First-principles data

Compound, Space group, Method, Result
wurtzite ZnTe, P63mc, r²SCAN, conventional cell volume (Z = 2) 114.3 Å³; volume per atom 28.58 Å³
hexagonal Nb1 Se8 Ta1 W2, "P-6m2, hexagonal", GFN1-xTB (tight binding), unit cell volume 221.2 Å³; number of formula units Z 1